Simulation summary

- SrGeF (R-3m): SevenNet-l3i5 (machine-learned potential) unit cell volume (hexagonal axes, Z = 6) 392.6 Å³